Calculated properties

| crystal | space group | functional | result |
|---|---|---|---|
| TaMo2Te2Se4 | P3m1 | r2SCAN+rVV10 | energy above hull (E_hull) 106 meV per atom; E_coh per atom 4.58 eV atom⁻¹; density of states at the Fermi energy 0.15 per eV per atom; bare Sommerfeld coefficient 3.24 mJ/(mol K²); D_calc 7.50 g/cc; formation energy per atom including spin-orbit coupling -0.562 eV atom⁻¹ |
| ordered Hf0.5Zr0.5B2 | P6/mmm | r²SCAN | energy above hull (E_hull) 0.0 meV per atom; E_coh per atom 7.20 eV atom⁻¹; density of states at the Fermi energy 0.09 per eV per atom; bare Sommerfeld coefficient 0.63 mJ/(mol K²); D_calc 8.59 g/cc; formation energy per atom including spin-orbit coupling -1.068 eV atom⁻¹ |
| Y4FeIn | C2/c | r²SCAN | energy above hull (E_hull) 95 meV per atom; E_coh per atom 4.09 eV atom⁻¹; density of states at the Fermi energy 0.74 per eV per atom; bare Sommerfeld coefficient 10.44 mJ/(mol K²); D_calc 5.24 g/cc |
| potassium barium zinc fluoride (KBaZnF6) | P312 | r²SCAN | energy above hull (E_hull) 116 meV per atom; E_coh per atom 3.94 eV atom⁻¹; density of states at the Fermi energy 0.65 per eV per atom; bare Sommerfeld coefficient 13.77 mJ/(mol K²); D_calc 3.68 g/cc |
| intermetallic RhPtCuAl | F-43m | r²SCAN | energy above hull (E_hull) 0.0 meV per atom; E_coh per atom 5.35 eV atom⁻¹; density of states at the Fermi energy 0.35 per eV per atom; bare Sommerfeld coefficient 3.36 mJ/(mol K²); D_calc 12.13 g/cc; formation energy per atom including spin-orbit coupling -0.686 eV atom⁻¹ |
| intermetallic Ta4MoFe3 | Pmmm | r²SCAN | energy above hull (E_hull) 60 meV per atom; E_coh per atom 6.49 eV atom⁻¹; density of states at the Fermi energy 0.66 per eV per atom; bare Sommerfeld coefficient 12.40 mJ/(mol K²); D_calc 13.72 g/cc; formation energy per atom including spin-orbit coupling -0.072 eV atom⁻¹ |
| nickel ruthenium antimonide (NiRuSb6) | C2/m | r²SCAN | energy above hull (E_hull) 0.0 meV per atom; E_coh per atom 3.49 eV atom⁻¹; density of states at the Fermi energy 0.014 per eV per atom; bare Sommerfeld coefficient 0.24 mJ/(mol K²); D_calc 7.52 g/cc; formation energy per atom including spin-orbit coupling -0.208 eV atom⁻¹ |
| intermetallic Pd4Ag3Al | I4/mmm | r²SCAN | energy above hull (E_hull) 37 meV per atom; E_coh per atom 3.90 eV atom⁻¹; density of states at the Fermi energy 0.25 per eV per atom; bare Sommerfeld coefficient 4.72 mJ/(mol K²); D_calc 10.36 g/cc |